First-principles data

C12H24Ca2CoN6O24 (P-1) by r²SCAN+U+rVV10 shifted to the HSE06 gap => static refractive index n(0) 1.66, high-frequency dielectric constant 2.75, real part of the complex refractive index at 589 nm 1.69, long-wavelength Δn 0.242, Δn at 589 nm 0.266, Abbe number V_d 29
half-Heusler TiPtGe, substitutional aluminum impurity at the germanium site (Al_Ge), under the most favorable growth conditions for the defect by r²SCAN with HSE06 band edges => defect formation energy E^f for a mid-gap Fermi level -0.23 eV
Pd2Ag3Au6 (C2/m) by r2SCAN => N_4d(E_F) of Pd in states/(eV·Pd atom) 0.36, N_4d(E_F) of Ag in states/(eV·Ag atom) 0.046, N_5d(E_F) of Au in states/(eV·Au atom) 0.093
HfZn8Si7Sb16 (I-4), (1 1 0) facet by r2SCAN => γ_surf 0.76 J/m²
Na2TlInCl6 (R3) by r2SCAN => electronic band gap at the r2SCAN level without SOC 3.73 eV
Ba2Cu2ThS5 (C2/m), (1 0 -1) facet by r2SCAN => VBM depth below vacuum 4.94 eV
Hf2SnPtSe8 (P2/m), [100] axis strained uniaxially by -2.4% by rVV10 => lowest zone-center optical phonon frequency (negative if imaginary) -63.78 cm-1
Hf3C2N (Immm) by r2SCAN => N_5d(E_F) of Hf in states/(eV·Hf atom) 0.23, N_2p(E_F) of C in states/(eV·C atom) 0.11, N_2p(E_F) of N in states/(eV·N atom) 0.087